NaDyNiWO6 in P2_1, No. 4 by r2SCAN+U => mean phonon frequency (Na) 195 cm-1, mean phonon frequency (Dy) 137 cm-1, mean phonon frequency (Ni) 221 cm-1, mean phonon frequency (W) 200 cm-1, mean phonon frequency (O) 452 cm-1
Ti4GaSnN2 in P-6m2, No. 187 by DFT (PBEsol) => lowest optical phonon at the zone centre (negative if imaginary) 78.87 cm⁻¹, resistivity from phonons at 300 K (in the basal plane) 19.77 μΩ cm, resistivity from phonons at 300 K (along c) 45.55 μΩ cm, electron-phonon coupling constant λ 0.328, electrons' mean free path at 300 K 6.718 nm
Ba3SeF3 in R-3 by r2SCAN+rVV10 => electrons outside the atoms per formula unit 0.35
Cs2HgGaI3 in Immm, No. 71 by r2SCAN+rVV10 => interband ε2 (0.5 eV) 9.7, interband ε2 (0.75 eV) 5.7, interband ε2 (1 eV) 3.8, interband ε2 (1.25 eV) 2.2, interband ε2 (1.5 eV) 1.9, interband ε2 (2 eV) 1.2
BiCo2BP2O10 in P2_1/m, No. 11 by r2SCAN+U => shear modulus 58.0 GPa, Young's modulus 149 GPa, Poisson ratio 0.29, density 5.31 g/cm³, hydrostatic bulk modulus 116 GPa, universal anisotropy index 0.81; vs measured: BiCo2BP2O10 (phase not stated): density 5.319 g/cm³ (single crystal, calculated from X-ray cell)
(001) Ti2NbC surface in C2/m, No. 12 by DFT (r2SCAN) => surface energy 2.22 J/m2
Sr4CdInSi2 in Pmm2, No. 25, 1/1 SL by r2SCAN-L => volume 31.7 Å³/atom
BaMg2Bi2 in P-3m1, (0001) surface, ending in Mg over Bi, from the bulk band edges by hybrid DFT (HSE06) => surface ionization energy 4.04 eV